We ran HSE06 on CsNaHgF6 in P312 and found that its unit cell volume is 193.5 Å³ and its number of formula units Z is 1.

We ran r²SCAN on Ni₃GaSi₅ in P3m1 and found that its volume of the conventional unit cell (9 atoms) is 118.4 Å³.

When Pu2C3-type Lu₂C₃ is calculated with PET-OMat-S (machine-learned potential), the unit cell volume is 512.1 Å³ and the number of atoms in the cell is 40.

When Zn3CdHgSeTe4 in Pm is calculated with SevenNet-l3i5 (machine-learned potential), the volume of the unit cell is 622.1 Å³ and the number of formula units Z is 2.

We ran r²SCAN on BaMn2CmO6 in P4/mmm and found that its unit cell volume is 116.9 Å³ and its number of atoms in the cell is 10.

We ran HSE03 on PtAgCu₃ in R3m and found that its volume of the conventional unit cell (hexagonal axes) is 208.6 Å³ and its number of formula units Z is 3.

When SiP in P6₃/mmc is calculated with HSE06+D3, the cell volume is 154.7 Å³ and the number of formula units Z is 4.

We ran r²SCAN on AlAsO4 in Cmcm and found that its cell volume is 251.0 Å³ and its number of formula units Z is 4.

We ran r2SCAN+rVV10 on ZrF₄ in I4₁/amd and found that its conventional cell volume (20 atoms) is 238.0 Å³.

When Ho₆Ni₁₃Ga₃ in P3̄m1 is calculated with r²SCAN, the unit cell volume (Z = 3) is 973.5 Å³.

We ran MACE-MPA-0 (machine-learned potential) on ScCoSi in Pnma and found that its volume of the unit cell is 174.6 Å³ and its number of atoms in the cell is 12.

When Mg₁₉SiO₂N₁₀ in P6₃/mmc is calculated with r²SCAN, the volume of the conventional unit cell (64 atoms) is 817.9 Å³.

We ran GGA-PBE on K₂As₂P in C2/m and found that its cell volume is 643.0 Å³ and its number of atoms in the cell is 20.

When TaW₃S₈ in Cm is calculated with PBE+D3(BJ), the volume of the unit cell (Z = 2) is 421.2 Å³.

When SrMg16Al12 in I-43m is calculated with r²SCAN, the cell volume V is 1173 Å³, the number of formula units Z is 2 and the volume per atom is 20.22 Å³.

When Ga₄PN₃ in P4̄3m is calculated with GGA-PBEsol, the cell volume is 110.2 Å³ and the number of atoms in the cell is 8.

We ran PET-OMAD-S (machine-learned potential) on InB₃Sb₂As₂ in Cm and found that its volume of the conventional unit cell is 300.2 Å³ and its number of atoms in the cell is 16.

When In₃Te₂S₂ in C2/m is calculated with r²SCAN, the cell volume V is 374.7 Å³ and the number of atoms in the cell is 14.

When RbICl in Cmcm is calculated with r2SCAN+rVV10, the unit-cell volume is 1002 Å³ and the number of formula units Z is 8.

When Te₂O₅ in C2/c is calculated with r2SCAN+rVV10, the volume of the conventional unit cell is 359.2 Å³ and the number of formula units Z is 4.

We ran HSEsol on ordered GeTe₀.₂Se₀.₈ in C2/m and found that its volume of the unit cell is 445.8 Å³, its number of atoms in the cell is 20 and its volume per atom is 22.29 Å³.

We ran PET-MAD-S 1.6 (machine-learned potential) on Hf₃ZrCN₃ in Cm and found that its unit cell volume (16 atoms) is 192.0 Å³.

When AuMnAs in P4/nmm is calculated with PET-OMat-S (machine-learned potential) (remark: not the ground state), the volume of the conventional unit cell (6 atoms) is 108.4 Å³ and the volume per atom is 18.07 Å³.

When W₃Hf₂Si₁₀ in C2/m is calculated with r²SCAN, the volume of the unit cell (Z = 2) is 432.0 Å³.

We ran r²SCAN on L12 NbRu₃ and found that its unit-cell volume is 58.03 Å³ and its number of formula units Z is 1.

When VWN2 in Imm2 is calculated with PET-MAD-S 1.6 (machine-learned potential), the volume of the conventional unit cell is 75.00 Å³ and the number of atoms in the cell is 8.

We ran GGA-PBEsol on SnSi3 in P-4m2 and found that its unit cell volume is 92.75 Å³, its number of formula units Z is 1 and its volume per atom is 23.19 Å³.

We ran r²SCAN on LaMn2Ge2 in I4/mmm and found that its unit cell volume (10 atoms) is 197.3 Å³ and its volume per atom is 19.73 Å³.

When ZrGeO₄ in Cmmm is calculated with GGA-PBE, the unit-cell volume (Z = 2) is 137.5 Å³.

We ran PET-MAD-S 1.6 (machine-learned potential) on Mg₂Sn₂STe₃ in Pmmm and found that its unit-cell volume is 219.7 Å³ and its number of formula units Z is 1.

We ran MACE-MPA-0 (machine-learned potential) on Fe₂P₂O₇ in C2/m (remark: doubtful: it relaxed to a cell whose proportions differ from the given one's by over 8%) and found that its unit cell volume (22 atoms) is 253.4 Å³ and its volume per atom is 11.52 Å³.

We ran GGA-PBE on PtNi₃Al₄ in Pm and found that its volume of the unit cell is 104.6 Å³ and its number of atoms in the cell is 8.